Calculated properties

Within PET-OMat-S (machine-learned potential), HfTi6C7 (hafnium titanium carbide) (R-3m) is found to have a unit cell volume (hexagonal axes, Z = 3) of 443.4 Å³.
Within PET-OMat-S (machine-learned potential), GaAl4As5 (gallium aluminum arsenide) (R3m) is found to have a unit cell volume (hexagonal axes) of 707.9 Å³ and a number of formula units Z of 3.
RePt8 intermetallic (I4/mmm) was studied in HSE06, where its unit cell volume (Z = 2) equals 270.7 Å³.
Bi2OS2 (P4/nmm) was studied in HSE06+D3, where its unit cell volume (10 atoms) equals 215.7 Å³.
Within r2SCAN+rVV10, FeZrI (iron zirconium iodide) (P-3m1) is found to have a unit cell volume (6 atoms) of 142.7 Å³ and a volume per atom of 23.79 Å³.
Pb4HgSnS6 (lead mercury tin sulfide) (P-3m1) was studied in SevenNet-l3i5 (machine-learned potential), where its unit cell volume (12 atoms) equals 310.1 Å³.
Ti4MgCd (Cmmm) was studied in HSEsol, where its unit cell volume (12 atoms) equals 213.9 Å³.
Ni2Ta11Se8 (nickel tantalum selenide) (Pnnm) was studied in r2SCAN, where its unit cell volume equals 809.8 Å³, its number of formula units Z equals 2 and its volume per atom equals 19.28 Å³.